Compound & Space group & Functional & Result \\
\hline
zinc aluminate spinel & - & PBEsol & cell volume 531.0 Å³; number of formula units Z 8 \\
SrPd2P2 & P4/mmm & r²SCAN & cell volume V 89.55 Å³; number of atoms in the cell 5 \\
BaCdInBi2 & R-3m & r²SCAN & conventional cell volume (hexagonal axes) 1096 Å³; number of formula units Z 6 \\
Cs2Th2As3 & P-3m1 & rev-vdW-DF2 & volume of the conventional unit cell (Z = 1) 273.0 Å³ \\